{"formula": "hexagonal delafossite silver iron oxide", "xc": "r2SCAN+U", "ΔHf [eV atom⁻¹]": -1.2}
{"formula": "ScSi2", "sg": "I4/mmm", "xc": "DFT (PBEsol)", "ΔHf [eV atom⁻¹]": -0.4}